Simulation summary

Formula & Symmetry & Theory & Result \\
\hline
La2Al2Ge3 & C2/m & r2SCAN with the coupling to phonons & Sommerfeld coefficient γ (r2SCAN, SOC-corrected where applicable) 14.24 mJ/(mol K²) \\
TiTaB4 & P6/mmm & Eliashberg theory (on r2SCAN's linear response, with PBEsol's spin-orbit correction) & Sommerfeld coefficient γ (r2SCAN, SOC-corrected where applicable) 4.27 mJ/(mol K²); superconducting transition temperature from anisotropic Eliashberg theory in r2SCAN, including any correction for spin-orbit coupling 0.1 K; EPC constant λ 0.33; isotropic Eliashberg Tc (r2SCAN, SOC-corrected where applicable) 0.0 K; r2SCAN λ⟨ω²⟩ with spin-orbit correction where applied 990 meV²; logarithmic average phonon frequency ω_log in r2SCAN, including any spin-orbit correction 40.1 meV \\